{"compound": "F11ZnZr2", "space_group": "C2/c, No. 15", "method": "DFT (r2SCAN)", "Zr quadrupolar coupling magnitude [MHz]": 39.1, "highest ν_NQR(Zr) [MHz]": 11.5}
{"compound": "AuScTe2", "space_group": "P-421m, No. 113", "method": "r2SCAN+rVV10 shifted to the HSE06 gap", "long-wavelength index of refraction": 3.85, "clamped-ion dielectric permittivity ε(∞)": 14.8, "refractive index n (λ = 589 nm)": 5.27, "zero-frequency electronic birefringence Δn(0)": 0.325, "birefringence at a wavelength of 589 nm": 1.110, "direct absorption edge (α = 1 μm⁻¹) [eV]": 0.75}
{"compound": "AlNb6Sn", "space_group": "Pm-3, No. 200", "method": "DFT (r2SCAN)", "average net Bader charge per Nb atom [e]": 0.18, "average net Bader charge per Al atom [e]": -0.01, "average net Bader charge per Sn atom [e]": -1.07}
{"compound": "Ba2Zr7O16", "space_group": "R-3", "system": "Cl on O's site, site 18f at 0.01 0.27 0.96", "method": "hybrid DFT (HSE06)", "remark": "further charges may be stable", "charge-state transition level (0/1+) referenced to the VBM [eV]": 4.82, "charge-state transition level (0/1+) under the CBM [eV]": 0.61}
{"compound": "RhAg4Zn5", "space_group": "P4/mmm", "method": "DFT (r2SCAN)", "atomic volume [Å3/atom]": 15.1}
{"compound": "P6/mmm TaB2(10-12) on Pmn21 Cu2ZnSiS4(110)", "method": "r2SCAN+rVV10 with HSE06 band edges", "remark": "this method failed a lab check: a barrier's change between two metals on one substrate", "n-SBH [eV]": 1.86, "p-SBH [eV]": 0.839}
{"compound": "W0.625Cr0.375Te2", "space_group": "P63/mmc, No. 194", "system": "disordered solid solution", "method": "r2SCAN+rVV10", "mean W–Te NN distance [Å]": 2.73, "mean Cr–Te NN distance [Å]": 2.69}
{"compound": "La2Pt4Sn3Ti", "space_group": "P-4m2, No. 115", "method": "DFT (r2SCAN)", "Vzz(La) [×10²¹ V/m²]": 4.67, "ηQ(La)": 0.62, "La quadrupolar coupling magnitude [MHz]": 23.2, "highest ν_NQR(La) [MHz]": 4.78, "Vzz(Ti) [×10²¹ V/m²]": 0.72, "ηQ(Ti)": 0.00}